SrBaNBr (No. 166); r2SCAN+rVV10; volume of the unit cell (hexagonal axes, Z = 6) 632.2 Å³
NbAlO₃ (No. 29); DFT (r2SCAN); volume of the unit cell 219.6 Å³; number of atoms in the cell 20; volume per atom 10.98 Å³
Rb2KInBr4 (P2/m); PET-OMAD-S (machine-learned potential); volume of the unit cell 298.5 Å³; number of atoms in the cell 8; volume per atom 37.32 Å³
Ga₃ZnY₄ (No. 44); DFT (PBEsol); volume of the unit cell (16 atoms) 368.9 Å³
CdBe4SSe4 (Imm2); PET-MAD-S 1.6 (machine-learned potential); volume of the unit cell (Z = 2) 370.1 Å³; volume per atom 18.51 Å³
InMgMn₆C₂ (No. 225); DFT (r2SCAN) (remark: doubtful); volume of the unit cell (Z = 4) 540.6 Å³
Sc3RhCo2 (I4/mmm); DFT (PBEsol); volume of the unit cell (24 atoms) 363.0 Å³
AlFeCo₂ (No. 123); DFT (PBEsol); volume of the unit cell (4 atoms) 44.77 Å³; volume per atom 11.19 Å³